Simulation summary

| Crystal | Space group | Case | Theory | Remark | Result |
|---|---|---|---|---|---|
| monoclinic niobium trisulfide (NbS3) | P2_1/c | S-site Cl (ClS), crystallographic site 4e, x/a = 0.13, y/b = 0.07, z/c = 0.92 | r²SCAN+rVV10 with HSE06 band edges | - | emission FWHM at 300 K for hole capture in charge state -1 0.22 eV |
| tetragonal Mg3CdTe4 | P-4m2 | Cd vacancy defect (VCd) | r²SCAN+rVV10 with HSE06 band edges | further charges may be stable | emission bandwidth at 300 K for electron capture by a center of charge -1 0.35 eV |
| columbite magnesium niobate | - | O-site F (FO), 8d site (0.08, 0.12, 0.59) | r²SCAN with HSE06 band edges | - | emission FWHM at 300 K for hole capture in charge state 0 0.66 eV |
| MgBeO2 | Pna21 | Mg vacancy | r²SCAN with HSE06 band edges | - | emission bandwidth at 300 K for electron capture by a center of charge -1 0.83 eV |
| CuSCN | P63mc | interstitial S | r²SCAN with HSE06 band edges | - | emission FWHM at 300 K for hole capture in charge state -1 0.49 eV |
| RuP3 | P-1 | O on P's site, site 2i at 0.18 0.05 0.94 | r²SCAN with HSE06 band edges | further charges may be stable | emission FWHM at 300 K for hole capture in charge state 0 0.25 eV |
| monoclinic LiBa2ReN4 | P2_1/m | N-site C (CN), crystallographic site 2e, x/a = 0.38, y/b = 0.25, z/c = 0.63 | r²SCAN with HSE06 band edges | - | emission bandwidth at 300 K for electron capture by a center of charge 0 0.41 eV |
| wurtzite aluminum nitride | - | Al-site Fe (FeAl) | r²SCAN with HSE06 band edges | - | emission FWHM at 300 K for hole capture in charge state -1 0.56 eV |
| monoclinic calcium metaphosphate (CaP2O6) | Cc | O-site N (NO), site 4a: 0.11 0.1 0.54 | r²SCAN with HSE06 band edges | - | emission bandwidth at 300 K for electron capture by a center of charge 0 0.85 eV |
| orthorhombic yttrium orthovanadate (YVO4) | Cmcm | Y-site Mg (Mg_Y) | r²SCAN with HSE06 band edges | - | emission bandwidth at 300 K for electron capture by a center of charge 0 0.74 eV |
| Li8N2Te | I41md | V on Li's site, site 8b at 0 0.15 0.18 | r²SCAN with HSE06 band edges | - | emission FWHM at 300 K for hole capture in charge state +1 0.53 eV |
| trigonal BiSnSbO6 | P-31c | Sb-site Si (SiSb) | r²SCAN with HSE06 band edges | further charges may be stable | emission bandwidth at 300 K for electron capture by a center of charge 0 0.73 eV |